First-principles data

DFT-r2SCAN predicts that CaPd5Ga2 (Immm, #71) has an interband ε2 (3 eV) of 11 and an interband ε2 (5 eV) of 4.6.